- GaCa₆N₅ in No. 193, gallium-on-calcium antisite defect: hybrid DFT (HSE06) (+1/0) CTL above the VBM 1.60 eV, (+1/0) CTL below the CBM 0.03 eV
- Mo₅Sr₄BaO₁₅ in No. 123: r2SCAN+U mean net atomic charge of Ba from Bader analysis 1.57 e, mean net atomic charge of Sr from Bader analysis 1.64 e, mean net atomic charge of Mo from Bader analysis 2.31 e, mean net atomic charge of O from Bader analysis -1.31 e
- Rh₂IrTi₃ in No. 123: HISS calculated band gap Eg 0.00 eV
- Zr₄CON₂ in No. 10: DFT (r2SCAN) stiffness coefficient c44 159 GPa, stiffness coefficient c55 160 GPa, stiffness coefficient c66 140 GPa, stiffness coefficient c15 -35.4 GPa, stiffness coefficient c25 34.9 GPa, stiffness coefficient c35 1.0 GPa